Computed values

PBEsol+DMFT run on Cu₂O₄Y in I4₁/a, +3% (001) biaxial strain finished: electronic specific-heat coefficient γ = 18.088 mJ/(mol K²)
PBEsol+DMFT run on Fe7Ni3 in C2/m, -1% uniaxial strain along [001] finished: electronic specific-heat coefficient γ = 189.9 mJ/(mol K²)
PBEsol+DMFT run on CoCu₂Ni in P4/mmm finished: electronic specific-heat coefficient γ = 106.00 mJ/(mol K²)
PBEsol+DMFT run on PdNiIn2 in Fm-3m finished: electronic specific-heat coefficient γ = 4.264 mJ/(mol K²)
PBEsol+DMFT run on Co6AlGa in P4/mmm finished: electronic specific-heat coefficient γ = 99.76 mJ/(mol K²)
PBEsol+DMFT run on ScRh3B in Pm-3m finished: electronic specific-heat coefficient γ = 9.995 mJ/(mol K²)
PBEsol+DMFT run on CuGa₂Rh₄Zn in P4/mmm, P4/mmm atomic arrangement with 67% mixed pairs finished: electronic specific-heat coefficient γ = 13.232 mJ/(mol K²)
PBEsol+DMFT run on AgCoInSb in Pmn2₁ finished: electronic specific-heat coefficient γ = 5.252 mJ/(mol K²)